DFT results

Within PET-OMat-S (machine-learned potential), tetragonal Zn2BeCaS4 in I-42m is found to have a cell volume (16 atoms) of 329.1 Å³.